Computed values

crystal & space group & case & functional & remark & result \\
\hline
monoclinic Sr$_{3}$CaSn$_{4}$O$_{12}$ & Pm & - & HSE06 & - & volume 13 Å³/atom \\
full-Heusler MnCo$_{2}$Al & - & +1.6% biaxial strain in the (110) plane, other dimensions held & PBEsol & doubtful & spin polarisation near the Fermi level 77.19 % \\